Computed values

When orthorhombic Dy3GaO6 in Cmc2_1 is calculated with r2SCAN meta-GGA, the largest longitudinal d is 2.6 pC/N, the largest shear d is 6.2 pC/N, the size of hydrostatic d is 0.1 pC/N, the largest longitudinal g is 21.3 mV m/N and the largest thickness coupling k2 is 0.3 %.